First-principles data

lanthanum monofluoride (LaF) [P$\bar{3}$m1] | r2SCAN meta-GGA | unit cell volume (Z = 34): 1595 Å³ | volume per atom: 23.46 Å³